{"formula": "tetragonal B3N2Sb", "sg": "I-4m2", "xc": "DFT-PBEsol", "cell volume per atom [Å3/atom]": 9.8}
{"formula": "cubic Co3Fe11Pd2", "sg": "Pm-3m", "xc": "DFT-r2SCAN", "cell volume per atom [Å3/atom]": 12.2}